First-principles data

Q: What does r²SCAN+D3(BJ) give for BiPTe2Br2 (No. 6)?
A: The conventional cell volume (6 atoms) is 190.8 Å³.

Q: What does r²SCAN+rVV10 give for monoclinic Cu2SiS3?
A: The unit cell volume (Z = 4) is 413.3 Å³.

Task: estimate the DFT (PBE) result for CdHfO3 (No. 155).
Answer: cell volume (hexagonal axes, Z = 6) 407.1 Å³

Task: estimate the DFT (PBE) result for Tb2Fe3GaSn4 (No. 36).
Answer: volume of the conventional unit cell 807.6 Å³, number of atoms in the cell 40 and volume per atom 20.19 Å³